{"formula": "alpha-gallium(III) oxide", "sg": "R-3c, rhombohedral", "xc": "Boltzmann equation in r²SCAN+U", "relative contribution of phonon coherences to the lattice thermal conductivity at 300 K (BTE, r2SCAN+U) [%]": 3.48, "ratio of maximum to minimum directional lattice thermal conductivity at 300 K from the Boltzmann transport equation with r2SCAN+U": 1.19, "smallest principal value of the lattice thermal conductivity tensor at 300 K from the Boltzmann transport equation with r²SCAN+U [W m⁻¹ K⁻¹]": 14.33, "r2SCAN+U BTE mode-averaged phonon linewidth normalized by frequency at 300 K [%]": 1.95, "κl,avg at T = 300 K from r²SCAN+U [W m⁻¹ K⁻¹]": 15.21, "experimental value": "Ga2O3 (β, C2/m): thermal conductivity = 0.2 W/(cm K)"}